Computed values

| Crystal | Space group | Method | Result |
|---|---|---|---|
| elpasolite Cs2LiYCl6 | Fm-3m | DFT (r2SCAN) | cell volume (40 atoms) 1150 Å³; volume per atom 28.76 Å³ |
| PbSi6C | P1 | DFT (PBEsol) | cell volume 148.8 Å³; number of atoms in the cell 8 |
| trigonal TiNbC | P3m1, no. 156 | DFT (PBEsol) | cell volume 39.65 Å³; number of formula units Z 1 |
| tetragonal Ti₂CoIr₂AgAl₂ | P4̄m2, no. 115 | DFT (r2SCAN) | cell volume (Z = 1) 114.9 Å³ |
| MgCd2WO6 | R3 | OFR2 | cell volume (hexagonal axes) 347.3 Å³; number of atoms in the cell 30 |
| WN2 | P-6m2 | DFT (PBEsol) | cell volume (Z = 1) 28.25 Å³; volume per atom 9.415 Å³ |
| spinel cobalt chromite | Fd3̄m, no. 227 | PET-OMat-S (machine-learned potential) | cell volume (Z = 8) 611.2 Å³ |
| B1 calcium telluride | - | revTPSS | cell volume 259.3 Å³; number of formula units Z 4; volume per atom 32.41 Å³ |
| rhombohedral CdSnF₆ | R3̄, no. 148 | revPBE | cell volume (hexagonal axes, Z = 3) 396.0 Å³; volume per atom 16.50 Å³ |
| GaB3As3Bi | P3m1 | DFT (PBEsol) | cell volume (8 atoms) 138.4 Å³ |
| monoclinic CaMgAuAl | C2/m, no. 12 | DFT (PBEsol) | cell volume (16 atoms) 345.3 Å³ |
| tetragonal Nb₃Ag₂ | I4/mmm, no. 139 | r2SCAN+rVV10 | cell volume 174.7 Å³; number of formula units Z 2 |
| MgTiF6 | R-3 | hybrid DFT (HSE06) | cell volume (hexagonal axes, 24 atoms) 341.6 Å³; volume per atom 14.23 Å³ |
| rhombohedral NaNbN₂ | R3̄m, no. 166 | SCAN | cell volume (hexagonal axes) 143.7 Å³; number of atoms in the cell 12 |
| monoclinic Eu₂IrGa₃ | Cm, no. 8 | DFT (r2SCAN) | cell volume (12 atoms) 258.1 Å³ |
| tetragonal CsTaN₂ | I4̄2d, no. 122 | DFT (r2SCAN) | cell volume (Z = 4) 342.6 Å³ |
| FeCo2Ni4 | R3m | EAM (force field) | cell volume (hexagonal axes) 232.3 Å³; number of formula units Z 3 |
| orthorhombic AuCuCd₂Pb₂ | F222, no. 22 | DFT (PBE) | cell volume 552.7 Å³; number of atoms in the cell 24 |
| tetragonal Be₂SnSiAs₄ | I4̄, no. 82 | hybrid DFT (HSE06) | cell volume 327.1 Å³; number of formula units Z 2 |
| hexagonal CsMgBr₃ (cesium magnesium bromide) | P6₃/mmc, no. 194 | DFT (LDA) | cell volume (10 atoms) 295.9 Å³ |
| MgCdZn5Se7 | R3m | r2SCAN+D3(BJ) | cell volume (hexagonal axes) 992.9 Å³; number of formula units Z 3; volume per atom 23.64 Å³ |
| cubic Cs₂SiF₆ (cesium hexafluorosilicate) | Fm3̄m, no. 225 | DFT (LDA) | cell volume 640.6 Å³; number of atoms in the cell 36; volume per atom 17.79 Å³ |
| β-iron monoboride | - | DFT (r2SCAN) | cell volume 65.04 Å³; number of formula units Z 4 |
| CdSb | Pbca | PBE0 | cell volume 468.8 Å³; number of atoms in the cell 16 |